Simulation summary

Compound; Symmetry; Case; Theory; Remark; Result; measured
paramontroseite VO2; Pnma; -2% uniaxial strain along [001]; HSE06 hybrid DFT; doubtful; calculated energy band gap 0.87 eV; unstrained VO2 (monoclinic M): band gap 0.7 eV (approximate, insulating low-temperature phase)
Hf4Zr3N8; C2/m; Mo_Zr defect (site 2 of 2), site fraction 1/6; PET-MAD-S 1.6 (machine-learned potential); -; energy of substitution 3.04 eV; -